Computed values

We ran SevenNet-0 (machine-learned potential) on tetragonal AgZn$_2$BO$_4$ (I$\bar{4}$2m) and found that its volume of the conventional unit cell (Z = 2) is 173.8 Å³.

We ran DFT-r2SCAN on triclinic Au$_4$Ge$_3$P$_5$ (P1) and found that its cell volume V (Z = 3) is 708.5 Å³.

When orthorhombic YLuSc$_2$In$_2$O (Cmcm) is calculated with DFT-PBEsol (remark: doubtful: it relaxed to a cell whose proportions differ from the given one's by over 8%), the unit cell volume is 597.0 Å³ and the number of atoms in the cell is 28.

We ran BEEF-vdW on RhPdZnGa (P4mm) and found that its conventional cell volume (4 atoms) is 57.99 Å³ and its volume per atom is 14.50 Å³.

We ran DFT-r2SCAN on cubic HfPdZn$_2$ (F$\bar{4}$3m) and found that its unit cell volume is 252.5 Å³ and its number of formula units Z is 4.

We ran DFT-r2SCAN on orthorhombic MgZn$_2$Be$_3$S$_6$ (Pna2$_1$) and found that its volume of the unit cell (Z = 4) is 829.0 Å³ and its volume per atom is 17.27 Å³.

When trigonal Mn$_4$FeSi$_3$ (P$\bar{3}$1m) is calculated with DFT-r2SCAN, the volume of the conventional unit cell is 199.2 Å³ and the number of formula units Z is 2.

We ran DFT-PBEsol on β-quartz GeO$_2$ and found that its unit cell volume (9 atoms) is 148.0 Å³.

When monoclinic Al$_4$SbAs$_3$ (P2$_1$) is calculated with DFT-r2SCAN, the unit cell volume (16 atoms) is 360.7 Å³.

When rhombohedral In$_3$AlAs$_4$ (R3m) is calculated with HISS, the cell volume (hexagonal axes, 24 atoms) is 636.3 Å³.

We ran r²SCAN+rVV10 on triclinic C$_{14}$H$_{24}$CuN$_2$O$_{10}$S$_4$ (P$\bar{1}$) and found that its unit cell volume is 530.8 Å³ and its number of formula units Z is 1.

We ran DFT-PBEsol on trigonal NaInS$_2$ (P3m1) and found that its unit-cell volume (Z = 1) is 91.82 Å³ and its volume per atom is 22.95 Å³.

We ran DFT (LDA) on tetragonal CaYSn$_2$ (P4/mmm) and found that its unit cell volume (Z = 1) is 101.6 Å³.

We ran PET-OMat-S (machine-learned potential) on orthorhombic PtSn$_4$ (Ccce) and found that its unit cell volume (Z = 4) is 496.7 Å³.

We ran DFT-PBE on Ta2SeS (P-6m2) and found that its unit-cell volume (4 atoms) is 66.08 Å³.

When cubic Ti$_3$AlC$_4$ (Pm$\bar{3}$m) is calculated with DFT-r2SCAN, the unit cell volume is 80.32 Å³, the number of formula units Z is 1 and the volume per atom is 10.04 Å³.

We ran DFT-r2SCAN on Ti5C4H (I4/m) and found that its cell volume is 203.4 Å³ and its number of formula units Z is 2.

When rhombohedral La$_2$Co$_3$Ir (R$\bar{3}$m) is calculated with DFT-PBEsol, the cell volume V (hexagonal axes, Z = 3) is 290.0 Å³.

We ran TM on monoclinic Ir$_2$AuZn$_3$ (P2/m) and found that its cell volume V (6 atoms) is 83.43 Å³.

We ran DFT-HSE06 on TiSi (P4/mmm) and found that its cell volume is 28.51 Å³ and its number of atoms in the cell is 2.

When tetragonal PtNiGe (P4/nmm) is calculated with DFT-r2SCAN, the volume of the unit cell (6 atoms) is 81.46 Å³.

We ran DFT-r2SCAN on ZrPdIn2 (P4/mmm) and found that its unit-cell volume is 78.60 Å³ and its number of formula units Z is 1.

When Ba2SnGe2 (Cmmm) is calculated with DFT-r2SCAN, the volume of the conventional unit cell (Z = 2) is 315.9 Å³.

When Ta2NbGe6 (C222) is calculated with PET-OMAD-S (machine-learned potential), the volume of the conventional unit cell (Z = 2) is 284.9 Å³.

When cubic Fr$_2$NaAmCl$_6$ (Fm$\bar{3}$m) is calculated with r²SCAN+rVV10, the volume of the conventional unit cell is 1266 Å³ and the number of atoms in the cell is 40.

When monoclinic InGa$_2$AsP$_2$ (Cc) is calculated with DFT-PBEsol, the unit cell volume (Z = 4) is 540.7 Å³.

When orthorhombic K$_2$CuP (Cmcm) is calculated with DFT-r2SCAN, the conventional cell volume (Z = 4) is 415.4 Å³ and the volume per atom is 25.96 Å³.

We ran DFT (LDA) on orthorhombic NbMo (Cmmm) and found that its cell volume (Z = 2) is 63.53 Å³.

When ScSe (P63/mmc) is calculated with r²SCAN+rVV10, the unit cell volume is 81.80 Å³ and the number of formula units Z is 2.

We ran DFT-r2SCAN on monoclinic In$_5$Sn$_6$ (C2/m) and found that its conventional cell volume is 613.7 Å³, its number of formula units Z is 2 and its volume per atom is 27.89 Å³.

We ran optB86b-vdW on monoclinic Zn$_3$PbSSe$_2$Te (Pm) and found that its unit cell volume is 214.0 Å³ and its number of formula units Z is 1.

We ran r²SCAN+U on rhombohedral Bi$_4$Ti$_3$O$_{12}$ (R$\bar{3}$) and found that its unit cell volume (hexagonal axes, Z = 3) is 689.7 Å³ and its volume per atom is 12.10 Å³.